Simulation summary

intermetallic Y₂ReAl₃ (P6₃/mmc, #194) | r2SCAN meta-GGA | unit cell volume (12 atoms) 234.2 Å³
intermetallic SrAg₂Al₃ (P6/mmm, #191) | DFT (PBEsol) | unit cell volume 118.6 Å³ | number of atoms in the cell 6 | volume per atom 19.77 Å³
Bi₃S₄ (bismuth sulfide) (R3̄m, #166) | rVV10 | cell volume (hexagonal axes) 569.8 Å³ | number of formula units Z 3
n = 3 Ruddlesden–Popper Ti₃Sr₄O₁₀ | r2SCAN meta-GGA | unit-cell volume 429.1 Å³ | number of formula units Z 2
Nb₂Pd₃Se₈ (niobium palladium selenide) (Pbam, #55) | HSE06 hybrid DFT | unit-cell volume (Z = 2) 616.5 Å³
SrO2 (I4/mmm) | HSEsol | cell volume 80.40 Å³ | number of formula units Z 2
Li2SnO3 (Cmmm) | SevenNet-0 (machine-learned potential) | unit cell volume 129.4 Å³ | number of atoms in the cell 12 | volume per atom 10.78 Å³
Ni₅Ga₂Te₂ (nickel gallium telluride) (P3̄m1, #164) | r2SCAN meta-GGA | cell volume V 146.0 Å³ | number of atoms in the cell 9
CsI (cesium iodide) (Fm3̄m, #225) | DFT (PBE) | volume of the conventional unit cell (8 atoms) 483.4 Å³
AlTeI (Pnma, #62) | r2SCAN meta-GGA | unit cell volume (Z = 4) 450.1 Å³
MnV₂O₅ (manganese vanadium oxide) (C2/c, #15) | r2SCAN+U | volume of the unit cell (32 atoms) 396.5 Å³
Sn₃CdO₄ (tin cadmium oxide) (Cm, #8) | rev-vdW-DF2 | unit cell volume 264.3 Å³ | number of formula units Z 2 | volume per atom 16.52 Å³
Ca₂TiSnO₆ (calcium titanium tin oxide) (I4/m, #87) | rigid-ion Morse (force field) | unit-cell volume (20 atoms) 238.0 Å³ | volume per atom 11.90 Å³
intermetallic Zr₂Ti₅Co₂Zn (P4/mbm, #127) | r2SCAN meta-GGA | unit cell volume 333.0 Å³ | number of formula units Z 2
MgTe (magnesium telluride) (F4̄3m, #216) | r2SCAN+rVV10 | unit cell volume (8 atoms) 267.3 Å³
intermetallic SrCa₃Zn₂ (P4mm, #99) | PET-MAD-S 1.6 (machine-learned potential) | cell volume V (6 atoms) 191.9 Å³ | volume per atom 31.99 Å³
Rb3Ce2TmS6 (C2/m) | r2SCAN+rVV10 | volume of the unit cell (24 atoms) 681.8 Å³
PBr₂ (P1̄, #2) | r2SCAN+D3(BJ) | cell volume V (6 atoms) 186.0 Å³
SrPtGe₃ (strontium platinum germanide) (I4mm, #107) | HSE06 hybrid DFT | unit cell volume (Z = 2) 205.4 Å³
Li₆Mn₄Sb₅ (lithium manganese antimonide) (I4̄, #82) | r2SCAN meta-GGA | unit-cell volume (30 atoms) 682.2 Å³
MoWN₄ (molybdenum tungsten nitride) (Pmm2, #25) | DFT (PBEsol) | unit cell volume 56.18 Å³ | number of atoms in the cell 6
NdDyC4 (C2/m) | r2SCAN meta-GGA | conventional cell volume 177.8 Å³ | number of formula units Z 2
intermetallic NbCd₃ (Pm3̄m, #221) | AM05 | unit cell volume (4 atoms) 76.26 Å³
HgZnTe₂ (mercury zinc telluride) (P3m1, #156) | Stillinger-Weber (force field) | cell volume (4 atoms) 123.5 Å³